Computed values

YZrRhCu (space group F-43m) by DFT-r2SCAN -> average QTAIM charge of Y 1.59 e, average QTAIM charge of Zr 1.41 e, average QTAIM charge of Rh -1.96 e, average QTAIM charge of Cu -1.05 e
stannite Cu2HgSiTe4 (space group I-42m), +2% biaxial strain in the (110) plane by DFT-PBEsol -> lowest q = 0 optical phonon frequency ν_opt (minus sign if imaginary) 36.12 cm⁻¹
Li3AgCu2P2S8 (space group C2) by DFT-r2SCAN (remark: doubtful) -> electron effective mass m* 1.20 m_0
BaRuO3 (space group Cmcm) by DFT-r2SCAN -> formation energy -1.91 eV atom⁻¹
BaAgP (space group P63/mmc) by r2SCAN with spin–orbit coupling (remark: The undoped crystal's own electrons and holes change the coefficient by 10 μV/K or more up to 10¹⁸ per cm³ at 600 K and up to 10¹⁹ at 900 K, and the second set's often at heavier doping and lower temperature too. Those values hang on the gap, and on giving electrons and holes the same relaxation time. r2SCAN usually makes a gap too narrow. HSE06 gives these bands a gap of 0.74 eV) -> 300 K conductivity-to-relaxation-time ratio (undoped) 0.00099 ×10¹⁸ per Ω m s, 600 K conductivity-to-relaxation-time ratio (undoped) 0.15 ×10¹⁸ per Ω m s, 900 K conductivity-to-relaxation-time ratio (undoped) 1.0 ×10¹⁸ per Ω m s
RbMg3ZnPAs2 (space group Pmm2), in the unit cell of CsMg3ZnPAs2 by DFT-HSE06 -> computed band gap 1.80 eV
Ni(NO3)2·4H2O (space group P-1) by r2SCAN+U+rVV10 -> shear modulus G 13.9 GPa, E 36.5 GPa, Poisson ratio 0.31, ρ 2.36 g cm⁻³, modulus of hydrostatic compression 28.7 GPa, A^U 1.6
Ca5MgZn (space group P4/mmm) by DFT-r2SCAN -> formation energy -0.04 eV atom⁻¹
LiCrGeO4 (space group Imma) by DFT-HSE06 -> computed band gap 4.50 eV
Cu3O4 (space group P21/c) by DFT-r2SCAN -> N(E_F) 0.35 per eV per atom
MnFeO(BO3) (space group Pnma), (110) surface, ending in half a plane of O over O, from the bulk band edges by r2SCAN+U -> surface EA 3.92 eV
MgH2OCl2 (space group Pnma), (001) surface plane, thickness t = 5.6 Å by MACE-MPA-0+D3(BJ) (machine-learned potential) -> surface energy γ 0.43 J m-2
Cr2MnCo5 (space group I4/mmm) by DFT-r2SCAN -> number of electrons in occupied 3d states per Cr atom 5.1, barycentre of the filled part of the Cr 3d band referenced to the Fermi energy -2.23 eV, number of electrons in occupied 3d states per Mn atom 5.8, barycentre of the filled part of the Mn 3d band referenced to the Fermi energy -2.39 eV, number of electrons in occupied 3d states per Co atom 7.7, barycentre of the filled part of the Co 3d band referenced to the Fermi energy -2.70 eV
AgZn2AlO4 (space group I-42m) by DFT-r2SCAN -> max. longitudinal piezo coefficient e 0.68 C m⁻², maximum longitudinal piezoelectric coefficient d_33* 7.4 pC/N, maximum shear piezoelectric charge constant 13.9 pC/N, magnitude of the hydrostatic piezoelectric strain constant 0.0 pC/N, maximum longitudinal g coefficient 86.1 mV m/N, maximum thickness-mode electromechanical coupling coefficient k_t² 2.8 %
Ca2Ag3AuGa4 (space group P-4m2) by DFT-r2SCAN -> minimum Ag–Ga interatomic distance 2.53 Å, minimum Au–Ga interatomic distance 2.60 Å, minimum Ca–Ag interatomic distance 3.29 Å
Ta3Au on F-terminated diamond (100) by DFT-r2SCAN -> interfacial energy -1.77 J m-2
LaIr2In7 (space group I4/mmm) by DFT-r2SCAN -> volume-normalised absorption cross-section of a small spherical particle in water over 400–700 nm 20 μm²/μm³, volume-normalised absorption cross-section of a small spherical particle in water over 700–1350 nm 5.6 μm²/μm³
chalcopyrite ZnGeAs2 by DFT-PBEsol -> lowest q = 0 optical phonon frequency ν_opt (minus sign if imaginary) 66.37 cm⁻¹
SrInAsO (space group P63mc) by DFT-r2SCAN -> electron Fröhlich coupling constant 0.556, stabilisation energy of the electron polaron 19 meV, electron polaron effective mass 0.15 m_0, dimensionless Fröhlich hole–phonon coupling constant 1.07, polaron binding energy E_p (holes) 38 meV
TbNi2Al3 (space group P6/mmm) by DFT-r2SCAN -> electrical resistivity of a square nanowire 8 nm wide at 300 K (r2SCAN) 18.7 uOhm cm
La6InGe2 (space group P-62m), in the unit cell of La6InSn2 by DFT (LDA) -> density of states N(E) averaged over approximately E_F ± 0.2 eV 1.279 states/eV per atom
CdPtGeO5 (space group C2/c), In at the Cd position (InCd) by r2SCAN with HSE06 band edges (remark: further charges may be stable) -> zero-phonon line for hole capture in charge state 0 1.82 eV, relaxation energy for hole capture in charge state 0 0.75 eV, average phonon energy for hole capture in charge state 0 64 meV, HR factor S, lower limit (h⁺ capture, charge state 0) 11.7, classical barrier ΔE_b for non-radiative hole capture in the 0 charge state 0.38 eV, peak emission energy E_em for hole capture at charge 0 (if radiative) 1.06 eV
Ba3MgO (space group Pm-3m), under biaxial strain of -1% in the (001) plane by DFT-r2SCAN -> density of states N(E) averaged over approximately E_F ± 0.2 eV 0.887 states/eV per atom, E_strain 0.477 meV per atom, average in-plane stress (tensile positive) -0.250 GPa
Tl2Cu3(SeO3)6 (space group P-1) by r2SCAN+U -> ΔE_hull 0.0 meV per atom, ρ 5.39 g cm⁻³, DFT+SOC formation energy -0.893 eV atom⁻¹